{"compound": "ZrVNi", "space_group": "Imma", "method": "r2SCAN", "cell volume (Z = 4) [Å³]": 183.4}
{"compound": "carbon (C)", "space_group": "Ia-3", "method": "SevenNet-l3i5 (machine-learned potential)", "cell volume (16 atoms) [Å³]": 89.73}
{"compound": "rhombohedral boron monosulfide", "method": "HSE06+D3", "cell volume (hexagonal axes) [Å³]": 157.7, "number of formula units Z": 6}
{"compound": "Rb2O9", "space_group": "C2", "method": "r2SCAN", "cell volume [Å³]": 391.4, "number of formula units Z": 2}
{"compound": "Zr4GeSn3", "space_group": "P-43m", "method": "TM", "cell volume [Å³]": 261.6, "number of atoms in the cell": 8}
{"compound": "InSbSi2Te6", "space_group": "R3", "method": "r2SCAN+rVV10", "cell volume (hexagonal axes, 30 atoms) [Å³]": 951.9}
{"compound": "ScPtF6", "space_group": "P-1", "method": "HSE06", "cell volume [Å³]": 122.7, "number of atoms in the cell": 8}
{"compound": "In3Ga2P3As2", "space_group": "R3m", "method": "PBEsol", "cell volume (hexagonal axes) [Å³]": 729.6, "number of atoms in the cell": 30}
{"compound": "Na2SnSe3", "space_group": "P21/c", "method": "HSE06+D3", "cell volume [Å³]": 611.5, "number of formula units Z": 4}
{"compound": "Nb2Mn3Pt", "space_group": "R-3m", "method": "r2SCAN", "cell volume (hexagonal axes, 18 atoms) [Å³]": 275.6, "volume per atom [Å³]": 15.31}
{"compound": "TaVNb2S10", "space_group": "Cm", "method": "BLYP", "cell volume (28 atoms) [Å³]": 707.0, "volume per atom [Å³]": 25.25}
{"compound": "ScCu2C2", "space_group": "P-3m1", "method": "r2SCAN", "cell volume [Å³]": 54.25, "number of formula units Z": 1}